DFT results

Formula; Space group; Theory; Field gradient Vzz (Ca) [×10²¹ V/m²]; Field gradient's asymmetry (Ca); Quadrupole coupling size (Ca) [MHz]; Highest NQR line (Ca) [MHz]; Field gradient Vzz (Co) [×10²¹ V/m²]; Field gradient's asymmetry (Co)
B2CaCo3; P6/mmm; r²SCAN; 8.13; 0.00; 8.02; 1.72; -2.93; 0.60